crystal & symmetry & functional & result \\
\hline
I-42m V3S(101) on P63/mmc Mg(10-10) & - & r2SCAN+rVV10 & work of separation W_sep 2.00 J m-2; shortest interatomic distance across the interface 2.43 angstrom; Φ(V₃S) − Φ(Mg) 0.31 eV \\
Cu2 Hf3 Ni1 Zn3 & P6̄2m & r2SCAN meta-GGA & avg. Im ε_inter for λ from 800 to 2500 nm 30 \\